DFT results

monoclinic WSiC2 in Pm | PET-MAD-S 1.6 (machine-learned potential) | volume of the unit cell (Z = 5) 231.1 Å³ | volume per atom 11.55 Å³
PtCd3 in Pmmm | r2SCAN-L | unit-cell volume 76.70 Å³ | number of atoms in the cell 4
Cu2InGaS4 in I-4 | DFT (PBEsol) | volume of the unit cell 311.8 Å³ | number of formula units Z 2 | volume per atom 19.49 Å³
monoclinic Ta5Os4 in C2/m | DFT (PBE) | unit cell volume (Z = 2) 297.4 Å³
triclinic BaAlGaO4 in P1 | DFT (r2SCAN) | cell volume (14 atoms) 215.6 Å³
rhombohedral Ba4Mo2ReO12 in R-3m | DFT (r2SCAN) | volume of the conventional unit cell (hexagonal axes, 57 atoms) 791.2 Å³ | volume per atom 13.88 Å³
monoclinic Cs2CdAsH in P2_1/m | PET-OMat-S (machine-learned potential) | volume of the conventional unit cell 362.4 Å³ | number of atoms in the cell 10
triclinic LaY2Ni2Au2 in P-1 | DFT (r2SCAN) | conventional cell volume 307.3 Å³ | number of atoms in the cell 14 | volume per atom 21.95 Å³
GaAl(BO3)2 in R-3 | DFT (r2SCAN) | volume of the conventional unit cell (hexagonal axes) 247.2 Å³ | number of formula units Z 3 | volume per atom 8.240 Å³
monoclinic cadmium metastannate in C2/m | DFT (LDA) | cell volume 265.2 Å³ | number of atoms in the cell 20
orthorhombic Ti3WSi8 in Amm2 | DFT (r2SCAN) | unit cell volume 337.8 Å³ | number of formula units Z 2
FePt6Cu in P4/mmm | DFT (LDA) | unit cell volume 111.3 Å³ | number of formula units Z 1
tetragonal Ca4ScIr2ICl in I4/mcm | DFT (r2SCAN) | unit cell volume 927.0 Å³ | number of atoms in the cell 36 | volume per atom 25.75 Å³
Mo2Ti2S3Te5 in P3m1 | rVV10 | cell volume V (12 atoms) 288.0 Å³
BGO (bismuth germanate) | DFT (PBEsol) | unit cell volume (76 atoms) 1158 Å³
WVC2 in R-3m | hybrid DFT (HSE06) | cell volume (hexagonal axes) 113.9 Å³ | number of formula units Z 3
monoclinic HfZrNbN3 in C2 | DFT (PBEsol) | conventional cell volume 134.5 Å³ | number of atoms in the cell 12 | volume per atom 11.21 Å³
Ca2TiNbO6 in P4/mmm | DFT (PBEsol) | conventional cell volume (Z = 1) 120.4 Å³
tetragonal In3GaSe4 in I-42m | DFT (r2SCAN) | conventional cell volume 435.8 Å³ | number of formula units Z 2
cubic Mo6GaGe in Pm-3 | SCAN | unit cell volume 119.3 Å³ | number of formula units Z 1
orthorhombic In3AlP2Sb2 in Amm2 | DFT (r2SCAN) | unit cell volume 459.5 Å³ | number of atoms in the cell 16 | volume per atom 28.72 Å³
SnGe in F-43m | revTPSS | unit-cell volume 231.4 Å³ | number of formula units Z 4 | volume per atom 28.93 Å³
rhombohedral Cu2FeAlO4 in R-3m | r2SCANh | conventional cell volume (hexagonal axes) 253.0 Å³ | number of atoms in the cell 24 | volume per atom 10.54 Å³
rhombohedral K2O6BrCl in R3m | DFT (PBEsol) | cell volume V (hexagonal axes) 503.0 Å³ | number of atoms in the cell 30
NaSbO3 in Pnma | DFT (r2SCAN) | conventional cell volume 251.4 Å³ | number of atoms in the cell 20
tetragonal Ba2InO3F in P4/nmm | MACE-MPA-0 (machine-learned potential) | unit cell volume 255.4 Å³ | number of atoms in the cell 14 | volume per atom 18.24 Å³
tetragonal Co3Ga2 in P4/mmm | PET-OMat-S (machine-learned potential) | cell volume (10 atoms) 118.1 Å³ | volume per atom 11.81 Å³
tetragonal Cs3AgBr2 in I4/mmm | DFT (r2SCAN) | conventional cell volume 607.4 Å³ | number of formula units Z 2
tetragonal Cd2SSe in P-4m2 | Stillinger-Weber (force field) | unit cell volume 104.9 Å³ | number of formula units Z 1
tetragonal NiPd3S4 in P4_2/m | DFT (r2SCAN) | conventional cell volume 267.8 Å³ | number of formula units Z 2 | volume per atom 16.74 Å³
CdTiWO6 in P312 | DFT (LDA) | unit cell volume (Z = 1) 103.5 Å³
Zr6CoSn2 in P-62m | DFT (r2SCAN) | volume of the unit cell (Z = 1) 192.7 Å³ | volume per atom 21.41 Å³